Computed values

We ran r²SCAN on FePtAl2 in P4/mmm (no spin) and found that its heat of formation is -0.64 eV atom⁻¹. We ran r²SCAN on tetragonal OsPtSb2Ti2 in I-42d, No. 122 and found that its m_e* in the ab plane is 0.82 m0 and its electron mass parallel to the c-axis is 0.79 m0. We ran r²SCAN on Ir2B in Fdd2 and found that its mean ε2 over 800–2500 nm (interband only, no Drude term) is 58. When tetragonal Cd2F8U in I-42m, No. 121 is calculated with HSE, the largest magnitude of the magnetisation integrated over one U-centred atomic sphere is 1.66 μ_B. We ran DFT-LDA on tetragonal SiTe2 in I-42d, No. 122 (at 6 GPa) and found that its density of states N(E) averaged over approximately E_F ± 0.2 eV is 0.048 states/eV per atom. When the (111) surface of CuAl3PN5 in C2221 is calculated with r²SCAN (remark: may be polar), the surface energy σ is 2.47 J m⁻². We ran r²SCAN on the (10-10) barium tetragermanate-type BaO9Si4 surface in P321, No. 150 (O termination above SiO, from the bulk band edges) and found that its E_vac − E_CBM is 2.93 eV. When Ba3Rh8B6 in Fmmm is calculated with r²SCAN, the bare conduction-electron plasma energy E_p is 2.85 eV, the smallest principal Drude plasma energy ħω_p is 2.55 eV, the energy of the lowest-lying plasmon is 12.80 eV, the solar energy absorption of an opaque layer is 50 %, the daylight transmittance of a 10 nm film is 30 % and the hyperbolic spectral bandwidth Δ(ħω) is 0.00 eV. When hexagonal N3Ta2Ti in P63/mmc, No. 194 is calculated with PET-MAD-S 1.6 (machine-learned potential) (remark: without LO-TO splitting), the ω_max(Γ) is 548 cm^-1. We ran mBJ on C5N4 in R3c (+4.5% shear strain between [1-100] and [11-20]) (remark: doubtful) and found that its harmonic mean of the directional hole effective masses is 3.229 m0. We ran r²SCAN on tetragonal Ag2La2O2STe in P4mm, No. 99 and found that its K_0 is 73 GPa. When trigonal Cs2F6W in P-3m1, No. 164 is calculated with r2SCAN+U, the valence band effective density of states N_v at 300 K is 1.7e+21 per cm³ and the splitting between the top valence band and the next same-spin band is 0.00 eV.